Computed values

crystal	space group	functional	result
Zn2CoO3	No. 36	DFT-r2SCAN	cell volume (Z = 4) 283.2 Å³; volume per atom 11.80 Å³
Ni3Al4	C2/m	DFT-PBE	cell volume (14 atoms) 202.5 Å³
Al2In2N2PAs	No. 8	DFT-HSE06	cell volume 286.2 Å³; number of atoms in the cell 16; volume per atom 17.89 Å³
Fe2As	Pnma	DFT-r2SCAN	cell volume 164.8 Å³; number of atoms in the cell 12
Ag2InGaSe2Te2	No. 5	DFT-PBEsol	cell volume 455.9 Å³; number of formula units Z 2
InGaP2	Cm	DFT-PBEsol	cell volume 361.7 Å³; number of atoms in the cell 16
Nd3CoGaSe7	No. 173	DFT-PBE	cell volume (Z = 2) 595.0 Å³
AgIn	No. 12	vdW-DF-C09	cell volume (Z = 2) 81.46 Å³
YB2C2	No. 127	DFT-PBEsol	cell volume (Z = 2) 99.60 Å³
Si2CGe	No. 156	DFT-PBE	cell volume (Z = 3) 185.7 Å³
Ga2NP	No. 187	PBE+D3(BJ)	cell volume (4 atoms) 78.11 Å³; volume per atom 19.53 Å³
Cr3RuN	Pm-3m	DFT-r2SCAN	cell volume 58.95 Å³; number of atoms in the cell 5
LaSnSbO6	No. 163	TM	cell volume 258.1 Å³; number of atoms in the cell 18
V3Re4Si	No. 47	DFT-r2SCAN	cell volume 108.9 Å³; number of formula units Z 1; volume per atom 13.62 Å³
α-iron tetraphosphide	-	DFT-r2SCAN	cell volume 432.0 Å³; number of formula units Z 6
AgCu4	No. 12	MACE-MPA-0 (machine-learned potential)	cell volume 132.9 Å³; number of atoms in the cell 10